DFT results

compound; space group; system; theory; result; measured
CrNbF6; P-1, no. 2; -; r2SCAN+U; "CV at 50 K 41.6 J/(mol K); CV at 100 K 91.2 J/(mol K); CV at 200 K 144.0 J/(mol K); CV at 298 K 168.0 J/(mol K); CV at 600 K 190.4 J/(mol K); CV at 1000 K 196.0 J/(mol K)"; -
YGaCl; P-3m1, no. 164; -; r2SCAN+rVV10; "energy above hull (E_hull) 0.0 meV/atom; cohesive energy of the solid 4.53 eV per atom; density of states at the Fermi level 0.16 per eV per atom; γ_band 1.14 mJ/(mol K²); ρ 4.50 g/cc"; -
MgRh2In; P4/mmm; -; DFT (r2SCAN); "energy above hull (E_hull) 12 meV/atom; cohesive energy of the solid 4.34 eV per atom; density of states at the Fermi level 0.34 per eV per atom; γ_band 3.20 mJ/(mol K²); ρ 9.18 g/cc"; -
Pu3As2O2; C2/m, no. 12; -; DFT (r2SCAN); "energy above hull (E_hull) 1 meV/atom; cohesive energy of the solid 5.37 eV per atom; density of states at the Fermi level 0.75 per eV per atom; γ_band 12.39 mJ/(mol K²); ρ 10.73 g/cc; E_form (SOC) -2.347 eV per atom"; -
Ni2Pt3; P4132, no. 213; double counting: fixed, bands: pbesol, kelvin: 600; PBEsol+DMFT at 600 K with a fixed double counting; "percentage of magnetic-ion-derived states at the poorer edge of the DMFT gap Eg, reported as 0 if Eg is zero or set by a wide band 0.00 %; electronic heat capacity coefficient by DMFT 58.5 mJ/(mol K²)"; -
Cu2Br3F; C2/m, no. 12; -; r2SCAN+rVV10; "energy above hull (E_hull) 80 meV/atom; cohesive energy of the solid 2.97 eV per atom; density of states at the Fermi level 0.27 per eV per atom; γ_band 3.84 mJ/(mol K²); ρ 4.86 g/cc"; -
Heusler Cu2ZrIn; -; -; DFT (r2SCAN); "energy above hull (E_hull) 0.0 meV/atom; cohesive energy of the solid 4.25 eV per atom; density of states at the Fermi level 0.32 per eV per atom; γ_band 3.00 mJ/(mol K²); ρ 8.49 g/cc"; -
Mg2ZnTe3; Cc; -; first-order quasi-harmonic phonons in HSE06 (with r2SCAN's k-mesh correction); "HSE06 bulk modulus (Reuss average) at 300 K 39.1 GPa; HSE06 average coefficient of linear thermal expansion between 300 and 1000 K 7.2 ppm/°C; orientationally averaged CLTE at T = 300 K calculated with HSE06 6.6 ppm/°C; HSE06 Grüneisen parameter γ at 300 K 0.65; constant-pressure heat capacity Cp at 300 K (HSE06) 142.8 J/(mol K); HSE06 thermal pressure coefficient at 300 K 0.79 MPa/K"; -
Sc2Co3Ir3B4; P6/mmm, no. 191; +1.12% shear strain between [1-100] and [0001]; PBEsol+DMFT; electronic specific heat coefficient Cel/T 28.64 mJ/(mol K²); -
Nb2O2F3; C2/c, no. 15; -; DFT (r2SCAN); "vib. entropy (50 K) 7.0 J/(mol K); vib. entropy (100 K) 30.8 J/(mol K); vib. entropy (200 K) 89.6 J/(mol K); vib. entropy (298 K) 140.7 J/(mol K); vib. entropy (600 K) 249.2 J/(mol K); vib. entropy (1000 K) 334.6 J/(mol K)"; -
Mg14ZnSb; Amm2, no. 38; -; DFT (r2SCAN); "energy above hull (E_hull) 75 meV/atom; cohesive energy of the solid 1.77 eV per atom; density of states at the Fermi level 0.36 per eV per atom; γ_band 13.4 mJ/(mol K²); ρ 2.48 g/cc; E_form (SOC) -0.021 eV per atom"; -
HfTi3Ir4GeSb3; P-4m2, no. 115; -; a learned potential, harmonic, on a structure that the potential relaxed and DFT didn't; "ω_upper/ω_lower of the lowest phonon gap (MLIP, 1 if none) 1; zero-point energy from a machine-learned potential 32.2 meV/atom; MLIP vibrational entropy S_vib at 298 K 386 J/(mol K)"; -
Lu2IrNi3; R-3m, no. 166; -; PBEsol+DMFT; electronic specific heat coefficient Cel/T 17.724 mJ/(mol K²); -
HfFeCoSi; P4222; -; PBEsol+DMFT; electronic specific heat coefficient Cel/T 13.840 mJ/(mol K²); -
AgZr4Se8; R-3m, no. 166; -; r2SCAN+rVV10; "energy above hull (E_hull) 65 meV/atom; cohesive energy of the solid 5.13 eV per atom; density of states at the Fermi level 0.38 per eV per atom; γ_band 11.7 mJ/(mol K²); ρ 5.56 g/cc"; -
SRO (SrRuO3); I4/mcm, no. 140; -0.5% biaxial strain in the (110) plane; PBEsol+DMFT; electronic specific heat coefficient Cel/T 37.440 mJ/(mol K²); unstrained SrRuO3 (Pnma): Sommerfeld coefficient = 33 mJ/(mol K²)